Computed values

Within r²SCAN+rVV10, SrY₅Bi₆ in C2/m is found to have a resistivity times mean free path along worst axis of 46.3 ×10⁻¹⁶ Ω m².
Within r²SCAN, WNi₅Zn₄ in P4/mmm is found to have a calculated band gap of 0.00 eV.
Cu2ICl3 in Pm was studied in r²SCAN+U+rVV10, where its nearest neighbours (Cu–Cl) equals 2.29 Å and its nearest neighbours (Cu–I) equals 2.59 Å.
Within r²SCAN+U, CeGaO3 in Pnma is found to have an elastic constant (C44) of 89.3 GPa, an elastic constant (C55) of 74.0 GPa and an elastic constant (C66) of 104 GPa.
Within r²SCAN, Y₄Pd₁₂In in Im3̄m is found to have a states at the Fermi level per eV per atom of its element (Y 4d) of 0.14, a states at the Fermi level per eV per atom of its element (Pd 4d) of 0.072, a states at the Fermi level per eV per atom of its element (In 5s) of 0.043 and a states at the Fermi level per eV per atom of its element (In 5p) of 0.47.
C22H16N2 in P-1 was studied in r²SCAN+rVV10, where its mean Bader charge (C) equals 0.05 e and its mean Bader charge (N) equals -1.30 e.
Sm₂Pd₂Cd in P4/mbm was studied in r²SCAN, where its plasma energy equals 3.8 eV, its root mean square Fermi speed equals 0.42 ×10⁶ m/s, its states of both spins at Fermi level equals 0.70 per eV per atom, its electron phonon coupling lambda equals 0.60, its transport electron phonon coupling equals 0.55 and its phonon energy below which half of the transport coupling lies equals 9.3 meV.
Within r²SCAN, Hf6CrSn2 in P-62m (+1.2% biaxial strain in the (10-10) plane) is found to have a reflectance at 589 nm of 48.20 %, a refractive index at 589 nm of 3.334, an extinction coefficient at 589 nm of 2.639, a refractive index at 193 nm of 1.680 and an extinction coefficient at 193 nm of 2.096.
Within r²SCAN, Zr8Bi2S in C2/m is found to have an absorption of a small sphere in water (400 to 700 nm) of 14 μm²/μm³ and an absorption of a small sphere in water (700 to 1350 nm) of 5.1 μm²/μm³.
B2 TiCo in Pm3̄m (at 300 K) was studied in r²SCAN (remark: metallic, and in good metals electrons carry most of the heat; the lattice part leaves out scattering by electrons, so may be too high), where its lattice thermal conductivity equals 58 W/(m K), its isotopically pure lattice thermal conductivity equals 68 W/(m K), its lattice thermal conductivity in 100 nm grains equals 37 W/(m K), its lattice thermal diffusivity equals 20 mm²/s, its isochoric heat capacity equals 2.85 MJ/(m³ K) and its heat capacity weighted anharmonic linewidth percent of frequency equals 0.20.
Within r²SCAN, Mg₁₄AlSn in Amm2 is found to have an electrons per atom (filled shells, Al 3p) of 3.1, a band centre from the Fermi level (filled shells, Al 3p) of -2.82 eV, an electrons per atom (filled shells, Sn 5s) of 1.8, a band centre from the Fermi level (filled shells, Sn 5s) of -7.41 eV, an electrons per atom (filled shells, Sn 5p) of 3.8 and a band centre from the Fermi level (filled shells, Sn 5p) of -3.09 eV.
orthorhombic Y₃Ge₄(001) on hexagonal CaAgAs(101̄0) was studied in r²SCAN+rVV10 (remark: this method failed a lab check: work of separation), where its work of separation equals 1.88 J/m².
Within r²SCAN with HSE06 band edges, an indium-for-hafnium substitution (In_Hf) in monoclinic hafnium oxide in P2₁/c (remark: further charges may be stable) is found to have an emission width at 300 K (electron capture at charge 0) of 0.65 eV.
Within r²SCAN, the Mn₂Co₄GaSi (0001) surface in R3̄m (terminated by half a plane of Ga, with Co beneath) is found to have a moment within spheres of topmost atoms (Co) of 1.55 μB and a moment within spheres of topmost atoms (Mn) of 3.17 μB.
AgScTe₂ in R3m (temperature: 300) was studied in Boltzmann equation in PET-MAD, on a structure that the potential relaxed and DFT didn't, where its mean lattice thermal conductivity at 300 K by the Boltzmann equation in a learned potential equals 1.74 W/(m K), its lattice thermal conductivity in its best direction at 300 K by the Boltzmann equation in a learned potential equals 2.02 W/(m K), its lattice thermal conductivity in its worst direction at 300 K by the Boltzmann equation in a learned potential equals 1.20 W/(m K), its ratio of the best direction's lattice thermal conductivity to the worst's at 300 K by the Boltzmann equation in a learned potential equals 1.68, its mean lattice thermal conductivity with one isotope of each element at 300 K by the Boltzmann equation in a learned potential equals 1.75 W/(m K) and its mean width of the phonons, as a share of their frequency, at 300 K by the Boltzmann equation in a learned potential equals 4.98 %.
Within r²SCAN, BeZnSi₂As₄ in I4̄ is found to have a quadrupole coupling size (Zn) of 0.157 MHz, a highest NQR line (Zn) of 0.047 MHz, a field gradient Vzz (As) of -15.6 ×10²¹ V/m², a field gradient's asymmetry (As) of 0.79, a quadrupole coupling size (As) of 117 MHz and a highest NQR line (As) of 64.6 MHz.
ordered Hf₀.₂₅Zr₀.₇₅Cu in Cm was studied in r²SCAN, where its field gradient Vzz (Hf) equals -12.9 ×10²¹ V/m², its field gradient's asymmetry (Hf) equals 0.20, its quadrupole coupling size (Hf) equals 1051 MHz and its highest NQR line (Hf) equals 224 MHz.
BeGa₂S₄ in I4̄ was studied in r²SCANh, where its calculated band gap equals 3.93 eV.
Na2MgIrO4 in P2/m was studied in r²SCAN, where its site moments (Ir) equals 0.47 μB.
SrAsP in Pna2₁ was studied in WC, where its mean electron mass equals 0.73 m_e.
Zn2In2S5 in R3m was studied in r²SCAN and r²SCAN+rVV10, where its electronic permittivity equals 7.21, its ionic permittivity equals 5.11, its refractive index equals 2.69, its birefringence equals 0.159, its reflectance below the gap equals 0.209 and its electronic polarisability equals 31.6 Å³ per formula unit.
HfWSe₂Te₂ in P6̄m2 was studied in rVV10, where its volume equals 25.7 Å³/atom.
Within HSE06, an oxygen vacancy (V_O) in MgSO₄·H₂O in C2/c (site 4e at 0 0.88 0.25) (remark: further charges may be stable) is found to have a transition level above valence band (+2/0) of 2.42 eV and a transition level below conduction band (+2/0) of 5.25 eV.
ordered Ga₀.₂₅Al₁.₇₅O₃ in R3̄ was studied in r²SCAN, where its energy of formation equals -3.15 eV/atom.